{"formula": "InSbF4", "sg": "P2_1/c, No. 14", "xc": "r2SCAN+rVV10", "monolayer ionization potential [eV]": 6.32, "monolayer EA [eV]": 1.89, "layer thickness d (between outermost atomic centres) [angstrom]": 3.12, "repeat distance per layer in the bulk [angstrom]": 4.29, "d_min (interlayer, atom to atom) [angstrom]": 2.82}